{"formula": "CuSc3O6 (copper scandium oxide)", "sg": "Ia-3, #206", "xc": "r2SCAN", "cell volume (80 atoms) [Å³]": 913.6, "volume per atom [Å³]": 11.42}
{"formula": "intermetallic IrCo3", "sg": "Pm-3m, #221", "xc": "PBEsol", "volume of the unit cell [Å³]": 45.90, "number of formula units Z": 1}
{"formula": "intermetallic TiRhCu2", "sg": "P4/nmm, #129", "xc": "LDA", "volume of the unit cell (8 atoms) [Å³]": 101.6}
{"formula": "beta-PbO", "sg": "Pbcm", "xc": "r2SCAN", "cell volume V [Å³]": 163.9, "number of atoms in the cell": 8, "volume per atom [Å³]": 20.49}
{"formula": "Zr2GeC MAX phase", "sg": "P63/mmc", "xc": "r2SCAN", "unit cell volume [Å³]": 132.5, "number of formula units Z": 2}
{"formula": "half-Heusler LiZnAs", "sg": "F-43m", "xc": "PBE", "unit cell volume [Å³]": 213.0, "number of atoms in the cell": 12}
{"formula": "Ge2SbGaTe5", "sg": "P3m1, #156", "xc": "rev-vdW-DF2", "unit cell volume [Å³]": 255.5, "number of formula units Z": 1, "volume per atom [Å³]": 28.39}
{"formula": "diamond-cubic Ge", "xc": "r2SCAN+D3(BJ)", "unit cell volume (8 atoms) [Å³]": 180.8, "volume per atom [Å³]": 22.60}
{"formula": "In2MoO5", "sg": "P21/c", "xc": "r2SCAN+U", "cell volume [Å³]": 389.8, "number of formula units Z": 4, "volume per atom [Å³]": 12.18}
{"formula": "K2CuBr (potassium copper bromide)", "sg": "Cmcm, #63", "xc": "r2SCAN", "volume of the conventional unit cell [Å³]": 561.3, "number of atoms in the cell": 16}
{"formula": "BaWP2O8", "sg": "C2/m, #12", "xc": "MACE-MPA-0 (machine-learned potential)", "cell volume V (Z = 2) [Å³]": 360.7}
{"formula": "intermetallic Sc3CuAl2", "sg": "P4/mmm, #123", "xc": "r2SCAN-L", "cell volume V [Å³]": 110.5, "number of formula units Z": 1, "volume per atom [Å³]": 18.42}
{"formula": "KLaTiReO6", "sg": "C2/m, #12", "xc": "r2SCAN", "unit cell volume (40 atoms) [Å³]": 490.4}
{"formula": "Ca3MnGe2O8", "sg": "C2/c, #15", "xc": "PBE+U", "unit cell volume (56 atoms) [Å³]": 754.3}
{"formula": "V4I5Br3", "sg": "Cm, #8", "xc": "BEEF-vdW", "remark": "not the ground state", "cell volume V [Å³]": 791.0, "number of formula units Z": 2, "volume per atom [Å³]": 32.96}
{"formula": "L12 Pt3Sn", "sg": "Pm-3m, #221", "xc": "PBEsol", "conventional cell volume (Z = 1) [Å³]": 65.93}
{"formula": "In3Ga3STe5", "sg": "Cm", "xc": "rVV10", "conventional cell volume [Å³]": 775.1, "number of atoms in the cell": 24, "volume per atom [Å³]": 32.30}
{"formula": "BaAuSn3", "sg": "I4mm", "xc": "WC", "cell volume V (10 atoms) [Å³]": 279.3}
{"formula": "WCdInF6 (tungsten cadmium indium fluoride)", "sg": "P312, #149", "xc": "PBEsol", "remark": "doubtful: two programs disagree under PBEsol", "cell volume (Z = 1) [Å³]": 187.0, "volume per atom [Å³]": 20.77}
{"formula": "intermetallic Hf2ZrZn6", "sg": "P6/mmm, #191", "xc": "r2SCAN", "unit-cell volume (9 atoms) [Å³]": 150.0}
{"formula": "CrGeO4", "sg": "Cmmm", "xc": "r2SCAN+U", "cell volume V (12 atoms) [Å³]": 113.8, "volume per atom [Å³]": 9.480}
{"formula": "intermetallic Mn3Ni9Ga4", "sg": "P4/mmm, #123", "xc": "PBE", "conventional cell volume [Å³]": 191.8, "number of formula units Z": 1}
{"formula": "Cu4TiTe4 (copper titanium telluride)", "sg": "P-43m, #215", "xc": "r2SCAN", "volume of the unit cell [Å³]": 214.2, "number of formula units Z": 1}
{"formula": "rutile TiO2", "sg": "P42/mnm", "xc": "PBE", "unit cell volume [Å³]": 64.19, "number of formula units Z": 2}